With r2SCAN, we obtain for AuCoTa [Cmcm, orthorhombic] a states at Fermi level with spin-orbit coupling of 0.38 per eV per atom. With r²SCAN+rVV10, we obtain for AgCuSb2Se4 [C2, monoclinic] a states at Fermi level with spin-orbit coupling of 0.02 per eV per atom. With r2SCAN, we obtain for Pd9Au2Sn [P4/mmm] a states at Fermi level with spin-orbit coupling of 0.79 per eV per atom. With r2SCAN, we obtain for RhSiU [Pnma, orthorhombic] a states at Fermi level with spin-orbit coupling of 0.88 per eV per atom.